Simulation summary

According to r²SCAN + spin-orbit coupling, La2FeC (Immm) has a magnetocrystalline anisotropy energy per unit volume of 0.17 MJ/m³. At the HISS level, Mg3Zn3S4Te2 (P3m1) shows a calculated band gap E_g of 1.48 eV. According to r2SCAN meta-GGA, Ca4AsPO (I4mm) (remark: signs depend on the cell's orientation) has a d15 coefficient of 0.0 pC/N, a d31 coefficient of -2.2 pC/N and a d33 coefficient of 9.8 pC/N. According to r²SCAN+rVV10, La2ScTe2S2 (I4/mmm) has an ε_1 at 633 nm of 9.0 and an imaginary part of the dielectric function at 633 nm of 1.8.